DFT results

When monoclinic BaAl4Se7 (Pc) is calculated with r²SCAN+rVV10 shifted to the HSE06 gap, the E_onset (direct absorption, α = 1/μm) is 3.74 eV, the computed offset of the absorption onset above the band gap is 0.40 eV, the E_onset (direct absorption, α = 10/μm) is 4.19 eV, the linear absorption coefficient (direct transitions, 589 nm) is 0.00 per μm and the photovoltaic efficiency limit of a 0.5 μm film from direct optical transitions is 0.6 %. When ZnScPdNi (F-43m) is calculated with DFT-LDA, the volume is 13.9 A^3/atom. We ran HSE06 hybrid DFT on monoclinic Ag2CdGeSe3Te (Cm) (-0.5% uniaxial strain parallel to [100]) and found that its computed band gap is 0.77 eV. We ran HSE06 hybrid DFT on N on O's site next to a vacancy of O in rutile SnO2 (P42/mnm) and found that its metastable (5+/4+) defect level above the top of the valence band is 0.04 eV, its metastable (5+/4+) defect level below the bottom of the conduction band is 2.80 eV, its metastable (4+/3+) defect level above the top of the valence band is 0.53 eV and its metastable (4+/3+) defect level below the bottom of the conduction band is 2.31 eV. We ran PET-MAD-S 1.6 (machine-learned potential) on hexagonal Hf4C2AsSe (P-6m2) and found that its ΔHf is -1.26 eV/atom. When orthorhombic ordered Bi2Se1.5S1.5 (Pmc21) is calculated with r²SCAN + spin-orbit coupling (remark: The undoped crystal's own electrons and holes change the coefficient by 10 μV/K or more up to 10¹⁹ per cm³ at 900 K, and the second set's often at heavier doping and lower temperature too. Those values hang on the gap, and on giving electrons and holes the same relaxation time. r2SCAN usually makes a gap too narrow. HSE06 gives these bands a gap of 1.11 eV), the intrinsic Seebeck coefficient at 600 K with DOS scattering is -415 μV K⁻¹ and the intrinsic Seebeck coefficient at 900 K with DOS scattering is -357 μV K⁻¹. We ran r²SCAN+U on monoclinic ZrTiMoO6 (Pc) and found that its E_hull is 61 meV atom⁻¹ and its density is 5.25 g/cc. When hexagonal ordered NaHgGe0.5Sn0.5 (P-6m2) is calculated with SevenNet-l3i5 (machine-learned potential) (remark: doubtful: it relaxed to a cell whose proportions differ from the given one's by over 8%), the ΔHf is -0.11 eV/atom.